Simulation summary

Compound; Space group; System; Theory; Remark; Result; measured
CrPSe3S; C2/m, no. 12; -; r²SCAN+rVV10; -; bulk modulus 31 GPa; -
LaPtAuSn2; P21/m, no. 11; -; r2SCAN; -; "unscreened Drude ħω_p 4.87 eV; smallest eigenvalue of the unscreened plasma frequency tensor 4.06 eV; lowest plasmon excitation energy 12.04 eV; solar-weighted absorptance of an optically thick sample 44 %; daylight transmission at 10 nm thickness 28 %; energy width ΔE of the hyperbolic window 0.00 eV"; -
glassy Zr0.36Hf0.26Nb0.23Al0.15O2.04; -; -; r²SCAN+rVV10; "a learned potential made the glass; this method failed its lab check; its conductivities tend to be low"; vibrational thermal conductivity at 600 K in the Allen–Feldman model 1.10 W/(m K); -
Fe8Co4Si3Ge; P-43m, no. 215; -; r2SCAN; -; "average DOS within approximately ±0.4 eV of the Fermi level 0.554 states/eV per atom; spin polarization near EF -17.61 %; maximum site-projected spin moment 2.848 Bohr magnetons; mixing energy relative to Fe2CoGe and Fe2CoSi in the F-43m structure 3.265 meV per atom"; -
LuNiAl4; Cmcm, no. 63; -; r2SCAN; -; "elastic tensor component C44 60.1 GPa; elastic tensor component C55 90.9 GPa; elastic tensor component C66 74.6 GPa"; -
LuZrHgTl5; P4/mmm, no. 123; spin-orbit: if heavy; Eliashberg theory (on r²SCAN's linear response, with PBEsol's spin-orbit correction); -; "isotropic Eliashberg Tc (r2SCAN, SOC-corrected where applicable) 2.9 K; superconducting transition temperature from anisotropic Eliashberg theory in r2SCAN, including any correction for spin-orbit coupling 2.9 K; electron-phonon coupling strength from r²SCAN with any correction for spin-orbit interaction 0.83; ω_log (r2SCAN, with any SOC correction) 6.4 meV; Sommerfeld constant from r2SCAN with any spin-orbit coupling correction included 17.31 mJ/(mol K²); defect-free London length λL calculated with r2SCAN, including the spin-orbit correction if any 59 nm"; -
P42/ncm AuI(001) on I-42d CdGeAs2(110); -; -; r²SCAN+rVV10; -; "work of separation per unit area 0.235 J/m²; closest atomic contact across the interface 3.59 Å; interface dipole barrier -0.235 eV"; -
Bi2CuIrO8; Cmmm, no. 65; -; HSE06; -; calculated band gap 0.00 eV; -
ZrNiSi; Pnma, no. 62; hole transport; HSE06 + spin-orbit coupling; -; "thermopower at 900 K for a doping level of 1e+18 cm⁻³ -40 uV/K; thermopower at 900 K for a doping level of 1e+19 cm⁻³ -39 uV/K; thermopower at 900 K for a doping level of 1e+20 cm⁻³ -31 uV/K; thermopower at 900 K for a doping level of 1e+21 cm⁻³ 38 uV/K"; -
CaLaNi2Si4; Amm2, no. 38; at 2 GPa; r2SCAN; -; "cell length a 3.988 Å; lattice parameter b 4.125 Å; cell length c 16.61 Å; theoretical density 4.970 g/cm³; avg. NN distance rNN 2.499 Å; d_min(Si–first shell) 2.272 Å"; -
tetragonal ZrF4; -; neutral zirconium vacancy (V(Zr)), zirconium chemical potential at its upper limit; r2SCAN; -; Δμ_tot 0.0 Bohr magnetons; -
Li2SrUF8; I-4, no. 82; -; HSE06; -; calculated lowest direct bandgap 3.44 eV; -
Zr2SnS6; C2/m; -; TASK; -; direction-averaged hole mass mh (harmonic mean) 1.021 m₀; -
Co2Ga2Sn; P-3m1, no. 164; -; r2SCAN; -; DOS(EF) (with SOC) 0.56 per eV per atom; -
Tl3DyTm2Se6; C2/m, no. 12; -; r²SCAN+rVV10; -; formation energy -1.60 eV per atom; -
ZnIn2S4; R3m, no. 160; -; r²SCAN+rVV10; -; "Bader volume averaged over Zn sites 13.4 Å³; Bader volume averaged over In sites 16.9 Å³; Bader volume averaged over S sites 27.9 Å³"; -
Y8Zn2Ga; C2/m, no. 12; -; r2SCAN; -; bulk modulus 50 GPa; -
BaHfS3; C2/m, no. 12; -; r²SCAN+rVV10; -; cell volume per atom 25.2 Å³/atom; -
C4H14Br4N2Pd; P21/c, no. 14; -; r²SCAN+rVV10; -; "ratio of bulk modulus to shear modulus 2.24; longitudinal acoustic velocity 3.24 km s⁻¹; transverse acoustic velocity 1.71 km s⁻¹; average sound velocity 1.91 km s⁻¹; ΘD 255 K; κ_min 0.74 W/(m K)"; -
Ni12Pt3Zn; P4/mmm, no. 123; -; r2SCAN; -; "magnitude of ms(Pt) with SOC 0.37 Bohr magnetons; total spin mag. moment incl. SO coupling 9.97 μB per formula unit"; -
Al3O3N; R-3m, no. 166; fluorine incorporated on the oxygen sublattice (F(O)); r²SCAN with HSE06 band edges; further charges may be stable; "number of unpaired spins in charge state +1 0.00; number of unpaired spins in charge state 0 1"; -
Sc8CSe3S3; R-3m; -; r2SCAN; -; formation energy -1.71 eV per atom; -
BiSeI; Cmc21, no. 36; -; HSE06+D3(BJ); -; calculated band gap 2.07 eV; BiSeI (SbSI type, Pnma): band gap 1.32 eV
CsK2OsBr8; P2/m, no. 10; -; r²SCAN+rVV10; -; magnetization M 0.02 μ_B/atom; -
Li5AsO5; C2/m, no. 12; -; HSE06; -; avg. NN distance at the As site (6 neighbors) 1.852 Å; -
InGaTe5; I-4, no. 82; temperature: 300; r2SCAN; -; c-axis κ_lat at 300 K from first-principles Boltzmann transport (r²SCAN) 2.75 W/(m K); -
La3Ge2Cl; Immm, no. 71; -; r2SCAN; -; formation energy -1.41 eV per atom; -
IrAsTe; Pca21; -2.25% uniaxial strain along [010]; HSE06; -; "cell length a 6.190 Å; lattice parameter b 6.035 Å; cell length c 6.192 Å; theoretical density 11.34 g/cm³; avg. NN distance rNN 2.505 Å; d_min(Te–first shell) 2.586 Å"; unstrained IrAsTe (pyrite-type derivative): density 11.19 g/cm³ (298 K, X-ray density)
MnNi2InN; P4/mmm, no. 123; -; r2SCAN; -; "bare plasma frequency ωpl 3.20 eV; rms Fermi velocity ⟨v_F²⟩^(1/2) 3.16 ×10⁵ m/s; ρλ 16.3 ×10⁻¹⁶ Ω m²; ωp,min 3.18 eV; plasma frequency along the direction where it is highest 3.21 eV; ρ0λ along the best axis 16.0 ×10⁻¹⁶ Ω m²"; -
Tb3Cu3Sb4; I-43d; at 600 K; r2SCAN; -; "50% thermal conductivity accumulation frequency 37 1/cm; 90% thermal conductivity accumulation frequency 111 1/cm"; -
VAsO4; P21/c; -; r2SCAN; -; "formation energy relative to the convex hull 164 meV per atom; atomisation energy per atom 4.96 eV per atom; theoretical density 4.53 g/cm³"; -
glassy hafnium aluminum scandium yttrium oxynitride (Al/(Hf+Al+Sc+Y) = 0.22, Sc/(Hf+Al+Sc+Y) = 0.09, Y/(Hf+Al+Sc+Y) = 0.08, N/(N+O) = 0.09); -; -; r2SCAN; a learned potential made the glass; εs 18.517; -